Simulation summary

formula; space group; system; method; remark; result; observed
MgVO3; Cmcm; As substituting for O (4-fold site), 1 in 18; r²SCAN; -; "calculated largest E_g near the Fermi energy 0.800 eV; calculated HOMO-LUMO gap 0.800 eV"; -
bridgmanite (MgSiO3); Pnma; Sn substituting for Si, 25% Sn; DD-r2SCANH; -; "calculated largest E_g near the Fermi energy 8.084 eV; calculated HOMO-LUMO gap 8.084 eV"; undoped MgSiO3 (enstatite, Pbca): band gap 8.8 eV (300 K, normal-incidence specular reflectance)
rhombohedral ordered Mg0.375Zn0.625O; R3m; neutral vacant Zn site (VZn) (site 4 of 5), 48-atom cell; GGA-PBEsol; doubtful: the moment doesn't fit the electron count, so bands are partly filled on this k-mesh; "calculated largest E_g near the Fermi energy 1.090 eV; calculated HOMO-LUMO gap 0.000 eV"; -
rhombohedral Ba2SrV2O8; R-3m; neutral vacant O site (Va_O) (2-fold site), 26-atom cell; PBEsol+U; doubtful: the cell's symmetry or starting geometry may have kept it from a lower structure; "calculated largest E_g near the Fermi energy 2.167 eV; calculated HOMO-LUMO gap 1.319 eV"; -
rhombohedral Cs2Cu3SnF12; R-3m; neutral vacant Cu site (VCu), 36-atom cell; r²SCAN; "not the ground state; doubtful: the moment doesn't fit the electron count, so bands are partly filled on this k-mesh"; "calculated largest E_g near the Fermi energy 1.763 eV; calculated HOMO-LUMO gap 0.000 eV"; -
tetragonal Mg4Zn3O7; I4/mmm; -; HSE; -; "calculated largest E_g near the Fermi energy 3.732 eV; calculated HOMO-LUMO gap 3.732 eV"; -
alpha-lead(IV) oxide; Pbcn; Sc on the Pb site (ScPb), 1 in 8; HSE; -; "calculated largest E_g near the Fermi energy 1.004 eV; calculated HOMO-LUMO gap 1.004 eV; total spin magnetic moment of the cell 1 Bohr magnetons; maximum spin magnetic moment on a single atom 0.446 Bohr magnetons"; undoped PbO2 (β, P42/mnm): optical gap 1.7 eV
davemaoite (calcium metasilicate); Pm-3m; -; GLLB-SC; -; "calculated largest E_g near the Fermi energy 7.391 eV; calculated HOMO-LUMO gap 7.391 eV"; -